r²SCAN gives Ba2Au6Sn3 (P-62m, #189) a reflectance trough wavelength of 490 nm and a reflectance R(λ_dip) of 44 %.
r²SCAN+rVV10 with HSE06 band edges predicts that monolayer ZrS2 on Ir(100) (remark: the sheet didn't stay whole; this method failed a lab check: a barrier's change between two contacts, against spectra) has a barrier height ΦBn of 0.744 eV and a barrier height ΦBp of 1.24 eV.
r²SCAN predicts that ε-Bi2O3 (Pccn) has a mean energy of the longitudinal polar phonons of 40 meV.
r²SCAN predicts that Sc3RuC4 (Immm, #71) has a computed energy band gap of 0.00 eV.
r²SCAN gives AgAu5Al2 (Immm, #71) a single-crystal elastic constant C44 of 35.6 GPa, a single-crystal elastic constant C55 of 20.6 GPa and a single-crystal elastic constant C66 of 27.7 GPa.
r²SCAN gives the (112) surface of Y2ZnSi3 (Fddd) a work function of 4.11 eV.
r²SCANh predicts that MgZnBe4N4 (P2/m, #10) has a ΔEf of -0.99 eV/atom.
r²SCAN gives CaLa2MgCo (P4/mmm, #123) an interstitial electron count per f.u. of 0.19.
r²SCAN+U, with HSE06's ε∞ gives MgNi4O8 (R-3m) a low-frequency dielectric constant of 10.1.
HSE gives V substituting for Si in Nb5Si3 (P63/mcm) (1 in 12) an electronic density of states near the Fermi level (within about 0.4 eV) of 0.455 states/eV per atom.
r²SCAN+rVV10 with HSE06 band edges gives Fm-3m Pd(110) on Cmce LaOS(110) (remark: this method failed a lab check: a barrier's change between two metals on one substrate) a barrier height ΦBn of 2.12 eV and a barrier height ΦBp of 0.390 eV.
r²SCAN gives Ag3In2Sn2 (C2/m) a number of 5s electrons per tin atom in filled states of 1.6, a Sn 5s-band center vs. EF (occupied states) of -7.07 eV, a number of 5p electrons per tin atom in filled states of 2.7 and a Sn 5p-band center vs. EF (occupied states) of -3.13 eV.